Simulation summary

HSE06 predicts that a Cl substitutional on O in amorphous HfSiO4 (averaged over sites) (remark: this method failed its lab check; a learned potential made the glass; the carrier often lies away from the defect) has a transition level above valence band (0/-1) of 3.59 eV, a transition level below conduction band (0/-1) of 2.35 eV, a transition level above valence band (+1/-1) of 4.26 eV and a transition level below conduction band (+1/-1) of 1.67 eV.

N12 gives NbAs2 [C2/m] (biaxially strained by -3% in the (100) plane) a lowest optical phonon at the zone centre (negative if imaginary) of 128.0 cm⁻¹.

r2SCAN+rVV10 with HSE06 band edges gives an Al substitutional on Si in SiSe2 [I4/mcm] (under the most favorable growth conditions for the defect) a formation energy with Fermi level in mid gap of 0.26 eV.

r2SCAN predicts that NbCu3Se3S [R3m] (at a temperature of 300 K) has a lattice thermal conductivity (a) of 5.1 W/(m K), a lattice thermal conductivity (b) of 5.1 W/(m K) and a lattice thermal conductivity (c) of 5.0 W/(m K).

r2SCAN gives RuPd2F8 [C2/m] a shear modulus of 17.9 GPa, a Young's modulus of 48.1 GPa, a Poisson ratio of 0.34, a density of 5.33 g/cm³, a hydrostatic bulk modulus of 34.8 GPa and a universal anisotropy index of 12.

LDA predicts that Pb3CdSe4 [C2/m] has a bulk modulus of 62 GPa.

PET-OMAD-S (machine-learned potential) gives Y2InSc3N6 [P3m1] a lowest optical phonon at the zone centre (negative if imaginary) of 80.23 cm⁻¹, a mean lattice thermal conductivity at 300 K of 9.111 W/(m K), a lattice thermal conductivity across the c axis at 300 K of 10.03 W/(m K), a lattice thermal conductivity along the c axis at 300 K of 7.265 W/(m K) and a mean lattice thermal conductivity at 300 K with a single isotope of each element of 9.115 W/(m K).

r2SCAN+SOC predicts that MnLa3N5 [I4/mcm] has a spin magnetisation of 0.09 T.

r2SCAN gives Sn4IrRhEu2 [Amm2] an electrons per atom (filled shells, Eu 5d) of 1.8, a band centre from the Fermi level (filled shells, Eu 5d) of -3.17 eV, an electrons per atom (filled shells, Eu 4f) of 6.8, a band centre from the Fermi level (filled shells, Eu 4f) of -0.32 eV, an electrons per atom (filled shells, Rh 4d) of 8.5 and a band centre from the Fermi level (filled shells, Rh 4d) of -2.47 eV.

r2SCAN gives ordered Hf1.5Ti0.5Pd [P4mm] an elastic constant (C11) of 237 GPa, an elastic constant (C12) of 87.1 GPa, an elastic constant (C13) of 125 GPa, an elastic constant (C33) of 165 GPa, an elastic constant (C44) of 75.3 GPa and an elastic constant (C66) of 62.5 GPa.

HSE06 predicts that C6H16CoN10O8 [P-1] has a calculated least direct gap of 4.93 eV.

r2SCAN+U predicts that hollandite-type Cr4RbO8 has a states at the Fermi level per eV per atom of its element (Cr 3d) of 0.34 and a states at the Fermi level per eV per atom of its element (O 2p) of 0.15.